First-principles data

| Crystal | Symmetry | System | Method | Result |
|---|---|---|---|---|
| Ge1 S1 Se5 Sn2 | P3m1, #156 | - | LDA | lowest optical phonon at the zone centre (negative if imaginary) 20.65 cm⁻¹ |
| gamma-InSe | R3m, #160 | -3% uniaxial strain along [1-100] | HSE06+D3 | lowest optical phonon at the zone centre (negative if imaginary) 40.42 cm⁻¹ |
| ordered Mg<sub>0.875</sub>Cd<sub>0.125</sub>O | Cmmm, #65 | - | GGA-PBEsol | lowest optical phonon at the zone centre (negative if imaginary) 142.7 cm⁻¹; mean lattice thermal conductivity at 300 K 11.86 W/(m K); mean lattice thermal conductivity at 300 K with a single isotope of each element 12.20 W/(m K) |
| Br1 H3 Si1 | Cmc2<sub>1</sub>, #36 | at 2 GPa | MACE-MPA-0+D3(BJ) (machine-learned potential) | lowest optical phonon at the zone centre (negative if imaginary) 69.22 cm⁻¹ |
| tetragonal SrHfO<sub>3</sub> | I4/mcm, #140 | +1% biaxial strain in the (001) plane | GGA-PBEsol | lowest optical phonon at the zone centre (negative if imaginary) -93.23 cm⁻¹; mean electronic relative permittivity 4.476; long-wavelength refractive index (mean over directions) 2.116; birefringence (extraordinary less ordinary index) 0.034 |
| In1 La2 Pt4 Si3 | P-4m2, #115 | - | PET-MAD-S 1.6 (machine-learned potential) | lowest optical phonon at the zone centre (negative if imaginary) 48.70 cm⁻¹ |
| Au1 I3 Rb4 | Cmmm, #65 | at 6 GPa | GGA-PBEsol | lowest optical phonon at the zone centre (negative if imaginary) -33.62 cm⁻¹; mean electronic relative permittivity 3.863; long-wavelength refractive index (mean over directions) 1.965 |
| Al1 Cs2 H6 Na1 | Fm-3m, #225 | - | r²SCAN | lowest optical phonon at the zone centre (negative if imaginary) 80.26 cm⁻¹; mean electronic relative permittivity 3.419; long-wavelength refractive index (mean over directions) 1.849; birefringence (extraordinary less ordinary index) 0.000 |
| Ga3 N4 Y1 | Pmm2, #25 | - | r²SCAN | lowest optical phonon at the zone centre (negative if imaginary) 113.3 cm⁻¹ |
| Li1 N1 Sr1 | I4mm, #107 | - | GGA-PBEsol | lowest optical phonon at the zone centre (negative if imaginary) -116.8 cm⁻¹ |
| NaCl-type InAs | - | -2% biaxial strain in the (001) plane | PET-OMat-S (machine-learned potential) | lowest optical phonon at the zone centre (negative if imaginary) 56.91 cm⁻¹ |
| sinoite (Si<sub>2</sub>N<sub>2</sub>O) | - | +1.5% biaxial strain in the (001) plane | GGA-PBEsol | lowest optical phonon at the zone centre (negative if imaginary) 177.2 cm⁻¹; mean lattice thermal conductivity at 300 K 87.08 W/(m K); mean lattice thermal conductivity at 300 K with a single isotope of each element 88.52 W/(m K) |
| Al1 Ga2 P3 | Pmm2, #25 | - | r²SCAN | lowest optical phonon at the zone centre (negative if imaginary) 78.08 cm⁻¹; mean lattice thermal conductivity at 300 K 43.02 W/(m K); mean lattice thermal conductivity at 300 K with a single isotope of each element 44.18 W/(m K) |
| Hf1 Sb2 | I4/mcm, #140 | - | HSE | lowest optical phonon at the zone centre (negative if imaginary) 52.65 cm⁻¹ |
| As5 B1 In4 | I-4, #82 | - | GGA-PBEsol | lowest optical phonon at the zone centre (negative if imaginary) 63.60 cm⁻¹ |
| Fr1 La1 O2 | P6<sub>3</sub>/mmc, #194 | - | r²SCAN | lowest optical phonon at the zone centre (negative if imaginary) 31.21 cm⁻¹; mean electronic relative permittivity 4.041; long-wavelength refractive index (mean over directions) 2.010; birefringence (extraordinary less ordinary index) -0.077 |
| Bi1 Br1 S1 | P2<sub>1</sub>/m, #11 | -0.8% biaxial strain in the (100) plane | rVV10 | lowest optical phonon at the zone centre (negative if imaginary) 38.75 cm⁻¹ |
| In1 O6 Sr2 Ta1 | Fm-3m, #225 | - | HSE | lowest optical phonon at the zone centre (negative if imaginary) -167.9 cm⁻¹ |
| Ba3 In2 O6 | I4/mmm, #139 | - | HSE | lowest optical phonon at the zone centre (negative if imaginary) 57.59 cm⁻¹ |
| K2HfTeO6 | Fm-3m | - | r²SCAN+D3(BJ) | lowest optical phonon at the zone centre (negative if imaginary) 143.7 cm⁻¹; mean electronic relative permittivity 3.842; long-wavelength refractive index (mean over directions) 1.960; birefringence (extraordinary less ordinary index) 0.000 |
| Ga2 Ge1 Mg1 N4 | I-42m, #121 | - | GGA-PBEsol | lowest optical phonon at the zone centre (negative if imaginary) 201.5 cm⁻¹; mean electronic relative permittivity 5.595; long-wavelength refractive index (mean over directions) 2.365 |
| LaInPo2 | Amm2 | - | GGA-PBEsol | lowest optical phonon at the zone centre (negative if imaginary) 28.98 cm⁻¹ |
| P1 Pd1 Ti1 | P-62m, #189 | - | PET-OMat-S (machine-learned potential) | lowest optical phonon at the zone centre (negative if imaginary) 84.48 cm⁻¹ |
| Rb3LuBr6 | R-3 | - | SevenNet-0 (machine-learned potential) | lowest optical phonon at the zone centre (negative if imaginary) 26.00 cm⁻¹ |
| In1 Pd1 | P6/mmm, #191 | - | HSEsol | lowest optical phonon at the zone centre (negative if imaginary) 66.38 cm⁻¹ |
| Ge3 Pt1 Sr1 | I4mm, #107 | +2.4% uniaxial strain along [001] | r²SCAN | lowest optical phonon at the zone centre (negative if imaginary) 92.06 cm⁻¹ |
| N2 O1 Sn1 V4 | P-6m2, #187 | - | PET-OMat-S (machine-learned potential) | lowest optical phonon at the zone centre (negative if imaginary) 89.85 cm⁻¹ |
| Cu1 Ge2 Zr1 | P4/nmm, #129 | - | HSE12s | lowest optical phonon at the zone centre (negative if imaginary) 97.97 cm⁻¹ |
| Al2 B2 Ga1 N5 | Imm2, #44 | - | GGA-PBEsol | lowest optical phonon at the zone centre (negative if imaginary) 158.3 cm⁻¹; mean electronic relative permittivity 5.023; mean lattice thermal conductivity at 300 K 77.19 W/(m K); mean lattice thermal conductivity at 300 K with a single isotope of each element 80.67 W/(m K); long-wavelength refractive index (mean over directions) 2.241 |
| Co3 Mn1 Ni2 Pd2 | P-4m2, #115 | - | PET-OMat-S (machine-learned potential) | lowest optical phonon at the zone centre (negative if imaginary) 111.2 cm⁻¹ |
| Ba1 P2 Sr1 Zn1 | Cmc2<sub>1</sub>, #36 | - | HSE | lowest optical phonon at the zone centre (negative if imaginary) 64.09 cm⁻¹ |
| As1 In4 P1 Sb2 | Pmm2, #25 | -0.5% biaxial strain in the (001) plane | r²SCAN | lowest optical phonon at the zone centre (negative if imaginary) 36.46 cm⁻¹ |